According to GGA-PBEsol, Mo12Fe12C5 (F-43m) has a unit cell volume (Z = 4) of 1315 Å³. At the r²SCAN level, Ti₃CrC (C2, No. 5) shows a cell volume (160 atoms) of 2254 Å³. At the PET-MAD-S 1.6 (machine-learned potential) level, ZrPtSi₂ (Pmn2₁, No. 31) shows a volume of the unit cell of 126.0 Å³ and a number of atoms in the cell of 8. According to r²SCAN+U, Zn₇Fe₄Sn(PO₄)₈ (P1, No. 1) has a volume of the conventional unit cell of 642.2 Å³ and a number of atoms in the cell of 52.